Calculated properties

## Ca3PuN4 (P2/c)
DFT-r2SCAN results
ΔE to next VB (same spin): 0.04 eV